r2SCAN+rVV10 predicts that Pb2InTe2Br in Immm has a unit cell volume of 411.8 Å³ and a number of atoms in the cell of 12.

r2SCAN gives TiSrBaGeO6 in R3m a conventional cell volume (hexagonal axes, Z = 6) of 714.0 Å³.

SevenNet-l3i5 (machine-learned potential) gives SnScBa2O6 in Fm-3m a unit cell volume of 595.7 Å³ and a number of atoms in the cell of 40.

r2SCAN gives Pt4Nb3 in I4/mmm a unit-cell volume (Z = 2) of 232.3 Å³.

HSE06 predicts that Sn2SiSe3S in Cc has a unit cell volume of 824.9 Å³ and a number of atoms in the cell of 28.

r2SCAN gives Rh6LuGe4 in P-6m2 a volume of the unit cell (11 atoms) of 167.5 Å³.

r2SCAN predicts that Au2Ag3Mg in R32 has a unit cell volume (hexagonal axes, Z = 3) of 312.8 Å³.

PBE gives Sr2HfZrO6 in C2/m a volume of the unit cell (20 atoms) of 281.1 Å³ and a volume per atom of 14.05 Å³.

r2SCAN gives Na3Sm2B3O9 in Cm a unit cell volume of 784.7 Å³ and a number of atoms in the cell of 68.

SevenNet-0 (machine-learned potential) predicts that AgLuF4 in R-3m has a volume of the conventional unit cell (hexagonal axes) of 265.0 Å³ and a number of formula units Z of 3.

PET-OMat-S (machine-learned potential) predicts that GaIrCa2N in P4/mmm has a volume of the conventional unit cell (5 atoms) of 97.70 Å³.

r2SCAN+rVV10 gives NbScF7 in Fmmm a conventional cell volume (72 atoms) of 1182 Å³.

r2SCAN predicts that CoFeSi2 in P2_1 has a unit-cell volume of 85.60 Å³, a number of atoms in the cell of 8 and a volume per atom of 10.70 Å³.

SevenNet-0 (machine-learned potential) gives YNbO4 in P2/c a volume of the conventional unit cell of 152.2 Å³, a number of atoms in the cell of 12 and a volume per atom of 12.69 Å³.

PBEsol gives Ge6SSe3Te2 in C2/m a volume of the conventional unit cell (Z = 2) of 538.0 Å³ and a volume per atom of 22.42 Å³.

LDA gives Ge5SSe2Te2 in Cm (remark: doubtful: it relaxed to a cell whose proportions differ from the given one's by over 8%) a unit-cell volume of 453.7 Å³ and a number of formula units Z of 2.

LAK predicts that AlAuTe2 in P-3m1 has a cell volume V of 104.0 Å³ and a number of atoms in the cell of 4.

PBEsol gives Bi2O3 in P-3m1 a volume of the unit cell of 75.78 Å³ and a number of formula units Z of 1.

HSE06+D3 predicts that La2SiBr2 in R-3m has a volume of the conventional unit cell (hexagonal axes) of 506.5 Å³ and a number of formula units Z of 3.

N12 gives pyrite PtN2 a conventional cell volume of 109.8 Å³ and a number of atoms in the cell of 12.

r2SCAN predicts that Pd3Ca2 in P4/mbm has a cell volume V of 206.4 Å³ and a number of formula units Z of 2.

r2SCAN gives V3BaNS4 in P2_1 a volume of the conventional unit cell of 374.8 Å³ and a number of formula units Z of 2.

LDA gives GdScO3 in P3m1 a cell volume V (5 atoms) of 60.32 Å³.

r2SCAN gives Hf2SrRa2O7 in I4/mmm a volume of the conventional unit cell (Z = 2) of 385.4 Å³ and a volume per atom of 16.06 Å³.

LAK predicts that TaRuBa2O6 in P4/mmm has a conventional cell volume (10 atoms) of 139.2 Å³ and a volume per atom of 13.92 Å³.

WC predicts that PdSnSe2 in R-3m has a volume of the unit cell (hexagonal axes) of 258.7 Å³ and a number of atoms in the cell of 12.

r2SCAN predicts that Ta3HfCN2 in Imm2 has a cell volume of 172.3 Å³ and a number of formula units Z of 2.

r2SCAN+rVV10 gives ZnSnO in P3m1 a unit cell volume (12 atoms) of 200.2 Å³ and a volume per atom of 16.68 Å³.

r2SCANh gives In2GeSe in I-42d a unit cell volume (Z = 4) of 469.6 Å³.

r2SCAN gives ZrEuS3 in Pnma a volume of the unit cell (Z = 4) of 443.2 Å³.

r2SCAN predicts that body-centered cubic Sr has a volume of the unit cell of 111.1 Å³ and a number of atoms in the cell of 2.

PBEsol gives AlGaB2N4 in P-42m a unit cell volume of 65.60 Å³ and a number of formula units Z of 1.